Sr2RhTiO6 in Fm-3m
functional: r2SCAN
N_4d(E_F) of Sr in states/(eV·Sr atom): 0.037
N_4d(E_F) of Rh in states/(eV·Rh atom): 1.42
N_3d(E_F) of Ti in states/(eV·Ti atom): 0.028
N_2p(E_F) of O in states/(eV·O atom): 0.21

Ag4Mn3Te8 in R-3m
functional: r²SCAN+rVV10
N_4d(E_F) of Ag in states/(eV·Ag atom): 0.14
N_3d(E_F) of Mn in states/(eV·Mn atom): 0.29
N_5s(E_F) of Te in states/(eV·Te atom): 0.013
N_5p(E_F) of Te in states/(eV·Te atom): 0.73

tetragonal In2 Pd1 in I4/mcm, tetragonal
functional: r2SCAN
N_4d(E_F) of Pd in states/(eV·Pd atom): 0.19
N_5s(E_F) of In in states/(eV·In atom): 0.10
N_5p(E_F) of In in states/(eV·In atom): 0.35

cubic Pt4 Sr1 Tl1 in F-43m, cubic
functional: r2SCAN
N_4d(E_F) of Sr in states/(eV·Sr atom): 0.082
N_5d(E_F) of Pt in states/(eV·Pt atom): 0.33
N_6s(E_F) of Tl in states/(eV·Tl atom): 0.016
N_6p(E_F) of Tl in states/(eV·Tl atom): 0.11

V6O11F in C2
functional: r²SCAN+U
N_3d(E_F) of V in states/(eV·V atom): 0.55
N_2p(E_F) of O in states/(eV·O atom): 0.036
N_2p(E_F) of F in states/(eV·F atom): 0.009

Sc3Au4Al7 in C2/m
functional: r2SCAN
N_3d(E_F) of Sc in states/(eV·Sc atom): 0.68
N_5d(E_F) of Au in states/(eV·Au atom): 0.059
N_3p(E_F) of Al in states/(eV·Al atom): 0.20

rhombohedral As1 Eu6 O12 in R-3, rhombohedral
functional: r2SCAN
N_5d(E_F) of Eu in states/(eV·Eu atom): 0.027
N_4f(E_F) of Eu in states/(eV·Eu atom): 1.08
N_4s(E_F) of As in states/(eV·As atom): 0.004
N_4p(E_F) of As in states/(eV·As atom): 0.006
N_2p(E_F) of O in states/(eV·O atom): 0.25

tetragonal Co1 Ni1 in I4_1/amd, tetragonal
functional: r2SCAN
N_3d(E_F) of Co in states/(eV·Co atom): 0.66
N_3d(E_F) of Ni in states/(eV·Ni atom): 0.68

orthorhombic C2 Nb4 Rh1 in Cmcm, orthorhombic
functional: r2SCAN
N_4d(E_F) of Nb in states/(eV·Nb atom): 0.58
N_4d(E_F) of Rh in states/(eV·Rh atom): 0.71
N_2p(E_F) of C in states/(eV·C atom): 0.099

Mn2Ni3Pt3 in Pmmm
functional: r2SCAN
N_3d(E_F) of Mn in states/(eV·Mn atom): 0.29
N_3d(E_F) of Ni in states/(eV·Ni atom): 0.56
N_5d(E_F) of Pt in states/(eV·Pt atom): 0.38

hexagonal Au2 Ga2 Zn1 in P6_3/mmc, hexagonal
functional: r2SCAN
N_5d(E_F) of Au in states/(eV·Au atom): 0.082
N_3d(E_F) of Zn in states/(eV·Zn atom): 0.008
N_4s(E_F) of Ga in states/(eV·Ga atom): 0.094
N_4p(E_F) of Ga in states/(eV·Ga atom): 0.41

trigonal Cu2 Ga2 Sc1 Y1 in P-3m1, trigonal
functional: r2SCAN
N_4d(E_F) of Y in states/(eV·Y atom): 0.63
N_3d(E_F) of Sc in states/(eV·Sc atom): 0.46
N_3d(E_F) of Cu in states/(eV·Cu atom): 0.099
N_4s(E_F) of Ga in states/(eV·Ga atom): 0.012
N_4p(E_F) of Ga in states/(eV·Ga atom): 0.34

hexagonal In1 Pt1 Sr1 in P-62m, hexagonal
functional: r2SCAN
N_4d(E_F) of Sr in states/(eV·Sr atom): 0.41
N_5d(E_F) of Pt in states/(eV·Pt atom): 0.23
N_5s(E_F) of In in states/(eV·In atom): 0.058
N_5p(E_F) of In in states/(eV·In atom): 0.70

tetragonal Mo1 Ni14 W1 in P4/mmm, tetragonal
functional: r2SCAN
N_5d(E_F) of W in states/(eV·W atom): 0.43
N_4d(E_F) of Mo in states/(eV·Mo atom): 0.79
N_3d(E_F) of Ni in states/(eV·Ni atom): 0.83

orthorhombic Co1 Cu1 Ti1 in Cmcm, orthorhombic
functional: r2SCAN
N_3d(E_F) of Ti in states/(eV·Ti atom): 0.31
N_3d(E_F) of Co in states/(eV·Co atom): 0.21
N_3d(E_F) of Cu in states/(eV·Cu atom): 0.053

orthorhombic Ta5 Zr1 in Cmmm, orthorhombic
functional: r2SCAN
N_4d(E_F) of Zr in states/(eV·Zr atom): 1.21
N_5d(E_F) of Ta in states/(eV·Ta atom): 1.18